DFT results

KFeO2 (space group Pbca, no. 61) by B3LYP → volume of the conventional unit cell 1034 Å³, number of formula units Z 16
Pt5Zn4Al (space group P4/mmm, no. 123) by r²SCAN → volume of the conventional unit cell (Z = 1) 141.9 Å³
Y3Ag2In (space group P-3m1, no. 164) by r²SCAN → volume of the conventional unit cell 148.7 Å³, number of atoms in the cell 6
Cu3TaSe3S (space group R3m, no. 160) by GGA-PBEsol → volume of the conventional unit cell (hexagonal axes) 515.5 Å³, number of atoms in the cell 24
MnTi2O6 (space group Pbcn, no. 60) by r²SCAN → volume of the conventional unit cell 353.5 Å³, number of atoms in the cell 36, volume per atom 9.820 Å³
Y2Rh3Al (space group R-3m, no. 166) by r2SCAN+rVV10 → volume of the conventional unit cell (hexagonal axes) 316.3 Å³, number of atoms in the cell 18, volume per atom 17.57 Å³
AsNO (space group I212121, no. 24) by HSE → volume of the conventional unit cell (12 atoms) 180.7 Å³, volume per atom 15.06 Å³
Na2LiSnBr6 (space group R3) by r2SCAN+rVV10 → volume of the conventional unit cell (hexagonal axes, Z = 3) 873.3 Å³